First-principles data

formula, space group, system, method, remark, result, measured
K3HBr2, P-3m1, -, r2SCAN+rVV10, -, effective mass of electrons in the (001) plane 0.48 m0; conduction-band effective mass along c 0.38 m0, -
GdSiO, C2/m, uniaxially strained by -2% along [11-20], r2SCANh, -, calculated Eg 1.2 eV, -
chalcopyrite InAgSe2, I-42d, -, DFT-PBEsol, -, E_form -0.4 eV per atom, formation enthalpy = -241.8 kJ/mol
a-In13Ge10Te16Se61, -, -, r2SCAN+rVV10, a learned potential made the glass, harmonic specific heat at 500 K 0.270 J/(g K); harmonic specific heat at 600 K 0.272 J/(g K), -
RhPtTe3, R-3m, -, "Eliashberg theory (on r2SCAN's linear response, with PBEsol's spin-orbit correction)", -, "λ⟨ω²⟩ (r2SCAN, with any SOC correction) 109 meV²; α²F-weighted log-average phonon energy from r2SCAN, including any correction for SOC 8.6 meV", -
V3O5F, P-1, -, r2SCAN+U, -, V 3d orbital occupancy per atom 3.0; occupied V 3d band center relative to the valence band maximum -3.58 eV; O 2p orbital occupancy per atom 4.9; occupied O 2p band center relative to the valence band maximum -4.52 eV; F 2p orbital occupancy per atom 5.6; occupied F 2p band center relative to the valence band maximum -6.36 eV, -
Sn2S3, P21/m, "(10-1) face, terminated by SnS over S, from the bulk band edges", r2SCAN+rVV10, -, CBM depth below vacuum 4.9 eV, "Sn2S3 (Pnma): surface electron affinity = 3.56 eV (single crystal, 300 K, XPS and IPES)"
Cs2RbIr3S6, Cm, -, DFT-r2SCAN, -, E_form -0.8 eV per atom, -
ScZr4Zn, C2/c, -, DFT-r2SCAN, -, average QTAIM atomic volume of Sc 13.2 Å3; average QTAIM atomic volume of Zr 23.4 Å3; average QTAIM atomic volume of Zn 23.6 Å3, -
Al3Ag2Y3, Cmcm, -, DFT-r2SCAN, -, yttrium 4d density of states at the Fermi energy per eV per yttrium atom 0.82; silver 4d density of states at the Fermi energy per eV per silver atom 0.070; aluminum 3p density of states at the Fermi energy per eV per aluminum atom 0.51, -
murchisite (Cr5S6), P-31c, -, DFT-r2SCAN, -, worst-axis ρ0λ 38.7 ×10⁻¹⁶ Ω m²; current spin polarization -6 %, -
Ga2PtLi, Fm-3m, -, DFT-r2SCAN, -, modulus of rigidity (G) 33.7 GPa; Young modulus 92.5 GPa; Poisson coefficient 0.37; density ρ 9.98 g/cm³; bulk modulus B 121 GPa; universal elastic anisotropy (AU) 5.7, -
diamond-cubic Ge, -, "Cu_i diffusion, q=+1", RPA+ on HSE06's orbitals, "The lowest form's or the saddle's largest moves, in the smaller cell and then in HSE06, add up to over 0.8 Å, so HSE06's value is less sure; In this method r2SCAN's two structures are level within 0.03 eV, so they probably aren't its own minimum and saddle, and its own barrier may be higher; The program warned of gap_may_close", activation energy for 3D migration 0.00 eV, -
SnAlZr4, I422, -, DFT-r2SCAN, -, N(EF) including spin-orbit coupling 0.78 per eV per atom, -
BaTe2F10, C2/c, interstitial F, r2SCAN+rVV10 with HSE06 band edges, -, unpaired-electron count n_unp at a net charge of +1 0.00; unpaired-electron count n_unp at a net charge of 0 1; unpaired-electron count n_unp at a net charge of -1 0.00, -
Mn2BaF6, P-31m, UUD spin structure, PBEsol+U, -, maximum local spin moment 4.231 μB; energy relative to the ferromagnetically initialized state -0.037 meV per Mn atom, -